Simulation summary

Calculations on Sc4CoPt3 [Pmmm, No. 47] with r2SCAN meta-GGA yield an energy above hull of 8 meV/atom, a cohesive energy of 5.82 eV/atom, a states at Fermi level of 0.31 per eV per atom, an unenhanced Sommerfeld coefficient of 5.84 mJ/(mol K²), a density of 9.91 g/cm³ and a formation energy with spin-orbit coupling of -1.065 eV/atom.